YMg2SbO6 in #146 by SevenNet-l3i5 (machine-learned potential) => unit-cell volume (hexagonal axes, Z = 3) 363.0 Å³, volume per atom 12.10 Å³
tin titanium sulfide (SnTi3S8) in #166 by rev-vdW-DF2 => unit cell volume (hexagonal axes, Z = 3) 740.4 Å³, volume per atom 20.57 Å³